Formula  Symmetry  Method  Magnetic moment [μB/atom]
TlPb2Se3  P-3m1  r2SCAN+rVV10  0.00
Mo3MnSn2C2  P3m1  GGA-PBEsol  0.12
TiTeSe2O8  Ibca  r2SCAN+rVV10  0.00
Ba3CaGa3  P6_3/mmc  r²SCAN  0.00